DFT results

melt-quenched amorphous Ge33.33O66.67 (at.%), electrons trapped by the film itself, site-averaged / DFT-r2SCAN (remark: the same calculation in HSE06 failed its lab check; a learned potential made the glass) / E(0/-) - E_VBM 4.53 eV / E(-/2-) - E_VBM 3.61 eV / E(0/2-) - E_VBM 4.07 eV
Sr2NiCu3Ge4 [P-4m2] / DFT-r2SCAN / modulus of the nickel nuclear quadrupole coupling e²Qq/h 0.913 MHz / Ni NQR frequency ν_NQR (highest line) 0.457 MHz
Ag2Nb(S2)(P2S6) [Pnma, #62] / vdW-DF3-opt2 / computed smallest direct band-gap energy E_g,dir 1.53 eV
CaPdAu2Ga4 [R-3m] / DFT-r2SCAN / occupation n_4p per Ga atom 2.2 / occupied Ga 4p band centre relative to E_F -3.56 eV
ScZrRuAl [P4mm, #99] / DFT-r2SCAN / shear modulus G 65.4 GPa / elastic modulus (E) 167 GPa / Poisson's ratio ν 0.28 / crystal density 6.08 g/cm³ / bulk modulus B 123 GPa / universal elastic anisotropy index 0.98
Mg4TaNbN6 [Cm, #8], pressurized to 5 GPa / DFT-r2SCAN / maximum first-shell Nb–neighbour separation r_max 2.156 angstrom / change in cell volume -9.813 %
RaN2 [C2/c, #15] / HSEsol / D(E) averaged from about 0.2 eV below to about 0.2 eV above E_F 0.427 states/eV per atom
Y8GeP3Se4 [R-3m, #166] / DFT-r2SCAN / unscreened free-carrier plasma energy ħω_p 4.21 eV / smallest eigenvalue of the unscreened plasma frequency tensor 3.79 eV / lowest bulk plasmon energy 1.39 eV / energy width of the transparent range above the plasmon 0.03 eV / solar absorptivity of the opaque material 61 % / fraction of daylight transmitted by a 10-nm-thick film 59 %
Zr4P3S [R-3m, #166] / DFT-r2SCAN / ⟨V_Bader⟩(Zr) 13.8 Å³ / ⟨V_Bader⟩(P) 23.2 Å³ / ⟨V_Bader⟩(S) 23.9 Å³
MnNi6Al [P4/mmm, #123] / DFT-r2SCAN / D(E) averaged from about 0.2 eV below to about 0.2 eV above E_F 0.549 states/eV per atom / DOS spin polarization near E_F -24.62 % / maximum atom-resolved spin moment 3.620 μ_B
AlSiP [P3m1, #156], temperature: 600 K / DFT-r2SCAN / median mean free path (MFP) of heat-conducting phonons 85 nm / median group velocity of heat-carrying phonons 4.4 km s⁻¹ / median relaxation time of heat-carrying phonons 19 ps
zinc-blende manganese(II) telluride / r²SCAN+rVV10 / formation energy from the elements -0.54 eV per atom [experimental value: MnTe (P63/mmc): formation enthalpy -26.2 kcal/mol (298 K, vaporisation measurements)]
Cu4Zn5 [I4/mmm, #139] / DFT-r2SCAN / electronic density of states at the Fermi level N(E_F) 0.24 per eV per atom
HfSe2/HfS2 van der Waals heterostructure / r²SCAN+rVV10 with HSE06 band edges (remark: this method failed a lab check: barrier for holes) / barrier height for holes going from HfS2 to HfSe2 -0.997 eV
melt-quenched amorphous (Ga2O3)0.409(In2O3)0.409(ZnO)0.182 / r²SCAN+rVV10 (remark: a learned potential made the glass) / harmonic specific heat at 100 K 0.184 J/(g K) / harmonic specific heat at 150 K 0.269 J/(g K) / harmonic specific heat at 200 K 0.335 J/(g K) / harmonic specific heat at 250 K 0.383 J/(g K) / harmonic specific heat at 300 K 0.418 J/(g K) / harmonic specific heat at 400 K 0.463 J/(g K)
ZrTa4Mn5 [P4/mmm, #123] / DFT-r2SCAN / resistivity–mean free path product along the worst axis 21.6 ×10⁻¹⁶ Ω m²